{"formula": "Y2CrO6", "sg": "C2/c", "xc": "r2SCAN meta-GGA", "shear elastic modulus [GPa]": 36.9, "Young modulus [GPa]": 101, "Poisson's coefficient ν": 0.37, "theoretical density [g/cm^3]": 4.90, "B [GPa]": 126, "Ranganathan–Ostoja-Starzewski anisotropy index": 2.5}
{"formula": "MgO₆Pb₂Te", "sg": "Fm3̄m, cubic", "xc": "r2SCAN meta-GGA", "shear elastic modulus [GPa]": 71.7, "Young modulus [GPa]": 183, "Poisson's coefficient ν": 0.28, "theoretical density [g/cm^3]": 8.64, "B [GPa]": 136, "Ranganathan–Ostoja-Starzewski anisotropy index": 0.04}
{"formula": "Cu₅GeSc₆", "sg": "Immm, orthorhombic", "xc": "r2SCAN meta-GGA", "shear elastic modulus [GPa]": 42.4, "Young modulus [GPa]": 111, "Poisson's coefficient ν": 0.31, "theoretical density [g/cm^3]": 5.30, "B [GPa]": 95.2, "Ranganathan–Ostoja-Starzewski anisotropy index": 0.71}
{"formula": "MgNi6Al3", "sg": "P21/m", "xc": "r2SCAN meta-GGA", "shear elastic modulus [GPa]": 65.3, "Young modulus [GPa]": 172, "Poisson's coefficient ν": 0.32, "theoretical density [g/cm^3]": 6.45, "B [GPa]": 160, "Ranganathan–Ostoja-Starzewski anisotropy index": 3.3}
{"formula": "Ca10Al6Ge9", "sg": "R-3m", "xc": "r2SCAN meta-GGA", "shear elastic modulus [GPa]": 39.9, "Young modulus [GPa]": 95.5, "Poisson's coefficient ν": 0.20, "theoretical density [g/cm^3]": 3.46, "B [GPa]": 52.6, "Ranganathan–Ostoja-Starzewski anisotropy index": 0.02}
{"formula": "GdLuS₃", "sg": "Cmcm, orthorhombic", "xc": "r2SCAN meta-GGA", "shear elastic modulus [GPa]": 30.4, "Young modulus [GPa]": 81.4, "Poisson's coefficient ν": 0.34, "theoretical density [g/cm^3]": 6.39, "B [GPa]": 83.2, "Ranganathan–Ostoja-Starzewski anisotropy index": 3.5}
{"formula": "Cd₄S₃Se", "sg": "Pmn2₁, orthorhombic", "xc": "r2SCAN meta-GGA", "shear elastic modulus [GPa]": 16, "Young modulus [GPa]": 45}
{"formula": "Ga₄In₃Sn₂", "sg": "P1̄, triclinic", "xc": "r2SCAN meta-GGA", "shear elastic modulus [GPa]": 7.3, "Young modulus [GPa]": 20.9, "Poisson's coefficient ν": 0.42, "theoretical density [g/cm^3]": 6.62, "B [GPa]": 45.0, "Ranganathan–Ostoja-Starzewski anisotropy index": 4.9}